Simulation summary

W (110) on Al-terminated Ti3AlC2 (0001) by r²SCAN+rVV10 => work of separation (WoS) 4.32 J/m2, min(W_sep, 2γ_metal) 4.32 J/m2, θc 84 °, interfacial spacing d 2.20 Å
Pm-3m TiRu (100) deposited on Fm-3m TiC (100) by r²SCAN+rVV10 => work of interfacial separation 5.03 J/m2, minimum atom–atom distance between film and substrate 2.02 Å, contact potential difference Φ(TiRu) − Φ(TiC) -0.487 eV
Fddd TiSi2 (111) deposited on Pm-3n V3Sn (100) by r²SCAN+rVV10 => work of interfacial separation 3.58 J/m2, minimum atom–atom distance between film and substrate 2.31 Å, contact potential difference Φ(TiSi2) − Φ(V3Sn) 0.99 eV
Pn-3m Ag2O(110) on Fm-3m GeTe(110), fit 2 by r²SCAN+rVV10 => work of interfacial separation 1.06 J/m2, minimum atom–atom distance between film and substrate 1.73 Å, interface dipole 0.130 eV
Ca (111) on β-gallia-type Al2O3 (100) by r²SCAN+rVV10 (remark: this method failed its lab check) => work of separation (WoS) 0.45 J/m2, min(W_sep, 2γ_metal) 0.45 J/m2, θc 101 °
I4/mmm VNi3(001) on Pm-3m LiTl(100) by r²SCAN+rVV10 => work of interfacial separation 3.05 J/m2, minimum atom–atom distance between film and substrate 2.67 Å, contact potential difference Φ(VNi3) − Φ(LiTl) 0.75 eV
F-43m ZnSe (110) deposited on Pnma CsPbBr3 (010), fit 2 by r²SCAN+rVV10 => work of interfacial separation 0.467 J/m2, minimum atom–atom distance between film and substrate 2.46 Å, interface dipole 0.277 eV
P63/mmc Lu(10-10) on Pnma GeS(100) by r²SCAN+rVV10 (remark: this method failed a lab check: work of separation) => work of interfacial separation 2.70 J/m2